- cubic RhNiCu₂ (Fm3̄m, no. 225), on the lattice of RhNiZn2: r2SCAN ⟨dNN⟩ 2.532 Å, avg. NN distance at the Cu site (8 neighbors) 2.532 Å
- rhombohedral Ga₈PAs₇ (R3m, no. 160), on the lattice of In8PAs7: r2SCAN ⟨dNN⟩ 2.621 Å, avg. NN distance at the Ga site (4 neighbors) 2.634 Å
- rock-salt PbSe (Fm3̄m, no. 225), +2.25% shear strain between [110] and [001]: r²SCAN+rVV10 ⟨dNN⟩ 3.070 Å, shortest bond length from Se to its first coordination sphere 3.070 Å, longest Se–X distance (X = first-shell neighbor) 3.070 Å
- orthorhombic Y₂PdCuAl₄ (Amm2, no. 38), (010) slab, 4.2 Å film: r2SCAN ⟨dNN⟩ 2.644 Å, z_max − z_min of the slab's atomic positions 2.204 Å, shortest interatomic contact 2.527 Å
- rhombohedral ZnSiN₂ (R3m, no. 160), +6.75% shear strain between [1-100] and [0001]: r2SCAN ⟨dNN⟩ 1.771 Å, shortest bond length from Zn to its first coordination sphere 1.930 Å, longest Zn–X distance (X = first-shell neighbor) 2.118 Å
- monoclinic Li₃SbNi₂O₆ (C2/m, no. 12), (010) slab, 8.9 Å film: HSE06 ⟨dNN⟩ 1.983 Å, z_max − z_min of the slab's atomic positions 7.204 Å, shortest interatomic contact 1.935 Å
- rhombohedral UO₂F₂ (R3̄m, no. 166), 2D sheet, 2 layers: r²SCAN+D3(BJ) ⟨dNN⟩ 2.021 Å, out-of-plane distance between the outermost atoms 8.657 Å, average interlayer spacing 5.161 Å
- orthorhombic LaAt₃ (Cmcm, no. 63), 2D sheet, 1 layer: r²SCAN+D3(BJ) ⟨dNN⟩ 3.344 Å, out-of-plane distance between the outermost atoms 5.075 Å, a-axis lattice constant 4.486 Å, unit cell dimension b 10.43 Å
- orthorhombic Sr₂Au₂Bi (Cmmm, no. 65), (110) slab, 4.5 Å film: r2SCAN ⟨dNN⟩ 3.188 Å, z_max − z_min of the slab's atomic positions 2.786 Å, shortest interatomic contact 3.145 Å
- hexagonal Nb₆NiBi₂ (P6̄2m, no. 189), on the lattice of Mn6NiBi2: r2SCAN ⟨dNN⟩ 2.666 Å, d_avg (Nb site to first-shell neighbours) 2.572 Å
- orthorhombic WTi₂Al₃ (Amm2, no. 38), +2.4% uniaxial strain along [001], other dimensions held: r2SCAN ⟨dNN⟩ 2.752 Å, shortest bond length from W to its first coordination sphere 2.752 Å, longest W–X distance (X = first-shell neighbor) 2.925 Å
- Ti₃In, film with its surfaces parallel to the (101̄0) planes, about 10 Å thick, with Bi for the outermost In: PBEsol ⟨dNN⟩ 2.791 Å, out-of-plane distance between the outermost atoms 8.934 Å, first-neighbor distance from a substitutional site to the film's host atoms 2.964 Å